RhTaSi (P2_1/m); r2SCAN; average Bader volume of Ta 13.8 Å3; average Bader volume of Rh 16.8 Å3; average Bader volume of Si 13.0 Å3